{"compound": "TaFeAs", "space_group": "P-62m", "method": "r²SCAN", "remark": "doubtful: it relaxed to a cell whose proportions differ from the given one's by over 8%", "ΔEf [eV per atom]": -0.25}
{"compound": "IO2F", "space_group": "P212121", "system": "holes", "method": "HSE06+SOC", "S at carrier concentration 1e+18 cm⁻³ and T = 900 K [μV/K]": 789, "S at carrier concentration 1e+19 cm⁻³ and T = 900 K [μV/K]": 591, "S at carrier concentration 1e+20 cm⁻³ and T = 900 K [μV/K]": 393, "S at carrier concentration 1e+21 cm⁻³ and T = 900 K [μV/K]": 198}